Computed values

Task: estimate the r2SCAN+rVV10 result for C4H10N2O10Zn (space group C2/c).
Answer: vib. entropy (50 K) 38 J/(mol K), vib. entropy (100 K) 111 J/(mol K), vib. entropy (200 K) 232 J/(mol K), vib. entropy (298 K) 335 J/(mol K), vib. entropy (600 K) 589 J/(mol K) and vib. entropy (1000 K) 840 J/(mol K)

Task: estimate the r2SCAN meta-GGA result for Ru2BiBa3O9 (space group P-3m1).
Answer: energy above the convex hull 16 meV per atom, energy of cohesion 5.13 eV atom⁻¹, density of states at the Fermi level 0.20 per eV per atom, bare electronic specific heat coefficient γ 7.0 mJ/(mol K²), ρ 7.42 g/cc and ΔHf (incl. SOC) -1.997 eV atom⁻¹

Q: What does r2SCAN+rVV10 give for Mg3LaAs3 (space group R-3)?
A: The CV at 50 K is 46.2 J/(mol K), the CV at 100 K is 104.3 J/(mol K), the CV at 200 K is 149.8 J/(mol K), the CV at 298 K is 162.4 J/(mol K), the CV at 600 K is 171.5 J/(mol K) and the CV at 1000 K is 173.6 J/(mol K).

Q: What does PBEsol+DMFT give for Sc2NiAl3 (space group R-3m)?
A: The γ is 10.836 mJ/(mol K²).

Task: estimate the PBEsol, harmonic, at constant volume result for TaB (space group Cmcm).
Answer: harmonic lattice specific heat at 298 K computed with the PBEsol functional 37.0 J/(mol K)
As measured, TaB (Cmcm) has a heat capacity of 47.34 J/(mol K) (CrB type).

Q: What does PBEsol+DMFT give for Ga2NiRh3 (space group P-3m1) (+0.75% shear strain between [0001] and [11-20])?
A: The γ is 26.904 mJ/(mol K²).

Q: What does r2SCAN meta-GGA give for Pb3CuY5 (space group P63/mcm)?
A: The energy above the convex hull is 22 meV per atom, the energy of cohesion is 4.31 eV atom⁻¹, the density of states at the Fermi level is 0.67 per eV per atom, the bare electronic specific heat coefficient γ is 14.13 mJ/(mol K²), the ρ is 7.70 g/cc and the ΔHf (incl. SOC) is -0.665 eV atom⁻¹.

Task: estimate the r2SCAN meta-GGA result for Pt2Ti3Si3 (space group Cmcm).
Answer: energy above the convex hull 68 meV per atom, energy of cohesion 5.86 eV atom⁻¹, density of states at the Fermi level 0.56 per eV per atom, bare electronic specific heat coefficient γ 10.48 mJ/(mol K²), ρ 8.53 g/cc and ΔHf (incl. SOC) -0.926 eV atom⁻¹

Task: estimate the r2SCAN, harmonic, at constant volume result for NbScN2 (space group P63/mmc).
Answer: harmonic heat capacity CV at 298 K (r2SCAN) 71.2 J/(mol K)

Q: What does PBEsol+DMFT give for a (110)-oriented Co5Si surface (space group P4/mmm) (5.4 Å film)?
A: The γ is 175.80 mJ/(mol K²).

Task: estimate the r2SCAN meta-GGA result for Fe5Ga3Ge2 (space group Cmcm).
Answer: energy above the convex hull 45 meV per atom, energy of cohesion 4.01 eV atom⁻¹, density of states at the Fermi level 0.36 per eV per atom, bare electronic specific heat coefficient γ 8.5 mJ/(mol K²) and ρ 7.64 g/cc

Task: estimate the r2SCAN meta-GGA result for TaScGe (space group I4/mmm).
Answer: energy above the convex hull 23 meV per atom, energy of cohesion 5.93 eV atom⁻¹, density of states at the Fermi level 0.67 per eV per atom, bare electronic specific heat coefficient γ 4.77 mJ/(mol K²), ρ 8.74 g/cc and ΔHf (incl. SOC) -0.643 eV atom⁻¹

Q: What does DFT (PBEsol) give for zinc blende magnesium monoxide (MgO)?
A: The mean coefficient of linear thermal expansion at room temperature is 5.322 ×10⁻⁶ K⁻¹, the Grüneisen parameter at room temperature is 0.752, the isobaric heat capacity at room temperature is 36.82 J/(mol K) and the S_298.15 is 30.32 J/(mol K).
As measured, MgO (Fm-3m) has a linear thermal expansion coefficient of 13.5 10⁻⁶/K (average) and a heat capacity of 37.15 J/(mol K) (single crystal, 298 K, macrocrystal). As measured, MgO (periclase, Fm-3m) has a Grüneisen parameter of 1.54 (298 K) and a standard entropy of 26.94 J/(mol K) (298 K).

Task: estimate the r2SCAN meta-GGA result for NiCa2P (space group Amm2).
Answer: energy above the convex hull 125 meV per atom, energy of cohesion 3.81 eV atom⁻¹, density of states at the Fermi level 0.62 per eV per atom, bare electronic specific heat coefficient γ 5.80 mJ/(mol K²) and ρ 3.25 g/cc

Q: What does r2SCAN meta-GGA give for Au6CuCa2 (space group P-3m1)?
A: The energy above the convex hull is 30 meV per atom, the energy of cohesion is 3.70 eV atom⁻¹, the density of states at the Fermi level is 0.42 per eV per atom, the bare electronic specific heat coefficient γ is 9.00 mJ/(mol K²), the ρ is 12.34 g/cc and the ΔHf (incl. SOC) is -0.527 eV atom⁻¹.

Q: What does r2SCAN meta-GGA give for Y3Mg3RhCuAu (space group P-6)?
A: The energy above the convex hull is 0.0 meV per atom, the energy of cohesion is 3.90 eV atom⁻¹, the density of states at the Fermi level is 0.83 per eV per atom, the bare electronic specific heat coefficient γ is 17.64 mJ/(mol K²), the ρ is 6.03 g/cc and the ΔHf (incl. SOC) is -0.552 eV atom⁻¹.

Task: estimate the r2SCAN meta-GGA result for Ta2Ba3O7 (space group I4/mmm).
Answer: vib. entropy (50 K) 25 J/(mol K), vib. entropy (100 K) 88 J/(mol K), vib. entropy (200 K) 205 J/(mol K), vib. entropy (298 K) 298 J/(mol K), vib. entropy (600 K) 486 J/(mol K) and vib. entropy (1000 K) 635 J/(mol K)

Task: estimate the PBEsol+DMFT result for a (100)-oriented film of Al8W3 (about 13 Å thick ({320} on the underlying tetragonal axes), with Ti for the outermost Al).
Answer: γ 10.92 mJ/(mol K²)

Q: What does PBEsol+DMFT give for VPt4 (space group I4/m)?
A: The γ is 16.490 mJ/(mol K²).

Q: What does r2SCAN meta-GGA give for Ga2B3P5 (space group Imm2)?
A: The mean coefficient of linear thermal expansion at room temperature is 3.784 ×10⁻⁶ K⁻¹, the Grüneisen parameter at room temperature is 0.697, the isobaric heat capacity at room temperature is 180.4 J/(mol K) and the S_298.15 is 163.1 J/(mol K).

Q: What does r2SCAN meta-GGA give for Ru5Sc2B2Sb (space group P4/mbm)?
A: The energy above the convex hull is 33 meV per atom, the energy of cohesion is 6.05 eV atom⁻¹, the density of states at the Fermi level is 0.53 per eV per atom, the bare electronic specific heat coefficient γ is 12.6 mJ/(mol K²), the ρ is 8.96 g/cc and the ΔHf (incl. SOC) is -0.603 eV atom⁻¹.

Q: What does PBEsol+DMFT give for vanadium(IV) sulfide (VS2) (space group R3m) (on the lattice of TaS2)?
A: The γ is 14.118 mJ/(mol K²).

Task: estimate the r2SCAN meta-GGA result for monostrontium ruthenate (SrRuO3) (space group C2/m).
Answer: CV at 50 K 13.5 J/(mol K), CV at 100 K 37.0 J/(mol K), CV at 200 K 75.5 J/(mol K), CV at 298 K 96.0 J/(mol K), CV at 600 K 116.0 J/(mol K) and CV at 1000 K 121.5 J/(mol K)

Q: What does r2SCAN meta-GGA give for monoclinic GaAlO3 (space group C2/m)?
A: The CV at 50 K is 6.0 J/(mol K), the CV at 100 K is 24.5 J/(mol K), the CV at 200 K is 61.0 J/(mol K), the CV at 298 K is 85.0 J/(mol K), the CV at 600 K is 112.0 J/(mol K) and the CV at 1000 K is 119.5 J/(mol K).